Computed values

We ran MACE-MPA-0 (machine-learned potential) on TiRhCoAl [P4mm] and found that its volume of the unit cell is 53.53 Å³ and its number of atoms in the cell is 4. When InAlO3 [R3c] is calculated with PBEsol, the volume of the unit cell (hexagonal axes) is 307.6 Å³ and the number of atoms in the cell is 30. We ran r2SCAN on Fr9SbAs2 [Immm] and found that its volume of the unit cell (24 atoms) is 1186 Å³ and its volume per atom is 49.41 Å³. When CaB2Se6 [Cmce] is calculated with r2SCAN+rVV10, the volume of the unit cell is 843.5 Å³ and the number of atoms in the cell is 36. When C5H3Cl2N [Fmm2] is calculated with BEEF-vdW, the volume of the unit cell (Z = 4) is 673.2 Å³. When Ga2ZnSeS3 [Cm] is calculated with HSE06, the volume of the unit cell is 306.6 Å³ and the number of formula units Z is 2. We ran PBEsol on RbICl [P-1] and found that its volume of the unit cell is 239.0 Å³ and its number of formula units Z is 2. We ran r2SCAN on BiSc2O2 [I4/mmm] and found that its volume of the unit cell is 171.1 Å³, its number of formula units Z is 2 and its volume per atom is 17.11 Å³. We ran r2SCAN on Fe2YH6 [F-43m] and found that its volume of the unit cell (Z = 4) is 283.0 Å³. We ran LDA on cubic cesium lead chloride [Pm-3m] and found that its volume of the unit cell (Z = 1) is 166.6 Å³. When dehydroxylated pyrophyllite (Al2Si4O11) [P-1] is calculated with SCAN+rVV10, the volume of the unit cell is 215.7 Å³ and the number of formula units Z is 1. We ran rSCAN on galena (PbS) [Fm-3m] and found that its volume of the unit cell (Z = 4) is 212.4 Å³. We ran PBEsol on HgPb3S3Se [Pmmm] and found that its volume of the unit cell (8 atoms) is 200.0 Å³ and its volume per atom is 24.99 Å³. When CrVTe4 [P21/c] is calculated with r2SCAN+rVV10, the volume of the unit cell (Z = 2) is 304.6 Å³. We ran HISS on tantalum digermanide (TaGe2) [I4/mmm] and found that its volume of the unit cell (Z = 2) is 94.83 Å³. We ran r2SCAN on ZrHfSc3CN4 [I4mm] and found that its volume of the unit cell is 235.2 Å³, its number of formula units Z is 2 and its volume per atom is 11.76 Å³. We ran PBEsol on AlTa3 [Cmcm] and found that its volume of the unit cell (16 atoms) is 272.6 Å³. We ran ADP (force field) on tantalum (Ta) [Im-3m] and found that its volume of the unit cell (2 atoms) is 36.07 Å³. We ran HSE06 on Nb2CAs MAX phase and found that its volume of the unit cell is 112.8 Å³ and its number of atoms in the cell is 8. We ran PBEsol on Ni4LuP2 [P4_2/mnm] and found that its volume of the unit cell is 170.8 Å³, its number of formula units Z is 2 and its volume per atom is 12.20 Å³. We ran LDA on PbCdF6 [R-3] and found that its volume of the unit cell (hexagonal axes, Z = 3) is 336.7 Å³ and its volume per atom is 14.03 Å³. When VHfSe4 [Cmmm] is calculated with PBEsol, the volume of the unit cell (Z = 2) is 273.8 Å³ and the volume per atom is 22.82 Å³. We ran PBEsol on Zn2CdCuO4 [Pm] and found that its volume of the unit cell (8 atoms) is 100.3 Å³. We ran r2SCAN on GaAu5Cu6 [Cmmm] and found that its volume of the unit cell (Z = 2) is 344.2 Å³ and its volume per atom is 14.34 Å³. We ran PBEsol on TiHf3O8 [P-4m2] and found that its volume of the unit cell is 127.5 Å³ and its number of formula units Z is 1. We ran r2SCAN+rVV10 on BiCuW2O8 [C2/m] and found that its volume of the unit cell (48 atoms) is 624.5 Å³ and its volume per atom is 13.01 Å³. When Ba2Mg2As2O [I4/mmm] is calculated with PBEsol, the volume of the unit cell (14 atoms) is 322.9 Å³ and the volume per atom is 23.07 Å³. When Fe3Cr3GeAs2 [P-62m] is calculated with PET-OMat-S (machine-learned potential), the volume of the unit cell is 117.8 Å³ and the number of formula units Z is 1. We ran r2SCAN on Al2CuAu4Mg [R-3m] and found that its volume of the unit cell (hexagonal axes, 24 atoms) is 380.6 Å³. When tungsten disulfide (WS2) [P6_3/mmc] is calculated with PET-OMat-S+D3(BJ) (machine-learned potential), the volume of the unit cell (6 atoms) is 105.8 Å³. When calcium zirconium borate (CaZr(BO3)2) [R-3] is calculated with HSE06, the volume of the unit cell (hexagonal axes) is 341.4 Å³, the number of formula units Z is 3 and the volume per atom is 11.38 Å³. When TaNb2S6 [Cm] is calculated with HSE06+D3(BJ), the volume of the unit cell (18 atoms) is 326.2 Å³ and the volume per atom is 18.12 Å³.